Compound  Space group  Functional  Total spin moment [μB/formula unit]
Mo4NH2  Pbam  r2SCAN meta-GGA  0.00